Simulation summary

* orthorhombic intermetallic MnPd₅Zn₆ (Immm, orthorhombic): r²SCAN + SOC magnetic hardness parameter 1.46, upper limit of the energy product 14 kJ/m³, total spin magnetisation (μ₀M_spin) 0.26 T